DFT results

Mn3GeS7 (P1, #1) by r2SCAN+rVV10 => stiffness coefficient c44 8.8 GPa, stiffness coefficient c55 5.8 GPa, stiffness coefficient c66 40.3 GPa, stiffness coefficient c14 1.2 GPa, stiffness coefficient c15 2.6 GPa, stiffness coefficient c16 -2.6 GPa
SiGe(110)/gold interface by r2SCAN with HSE06 band edges => Schottky barrier height for electrons 0.791 eV, Schottky barrier height for holes 0.243 eV
CuNi3 (I4/mmm, #139) by r²SCAN => average Bader charge of Ni -0.01 e, average Bader charge of Cu 0.04 e
C10H24BrN2NaO5 (C2, #5), hole carriers by HSE06 + SOC (remark: The holes are so heavy that they may hop rather than move in bands, which the calculation assumes) => S (900 K, doping 1e+18 cm⁻³) 802 μV K⁻¹, S (900 K, doping 1e+19 cm⁻³) 604 μV K⁻¹, S (900 K, doping 1e+20 cm⁻³) 405 μV K⁻¹, S (900 K, doping 1e+21 cm⁻³) 202 μV K⁻¹